At the r2SCAN+U+rVV10 level, Sn₃VO₅ (C2/m) shows a calculated band gap of 1.35 eV.